Simulation summary

[r2SCAN+rVV10] CuZnBeInSe4 (space group I-4): E_f = -0.69 eV atom⁻¹